Computed values

Q: What does r²SCAN+D4 give for LiAuS (Fddd)?
A: The density is 6.97 g/cm^3 and the energy relative to competing phases is -8 meV/atom.

Task: estimate the r2SCAN result for Nb2AlC MAX phase (P63/mmc).
Answer: mean interband contribution to Im ε between 800 and 2500 nm 19.9, mean absorption cross section per unit volume of a small sphere in water at wavelengths from 700 to 1350 nm 5.8 μm² per μm³ and mean absorption cross section per unit volume of a small sphere in water at wavelengths from 400 to 700 nm 11.1 μm² per μm³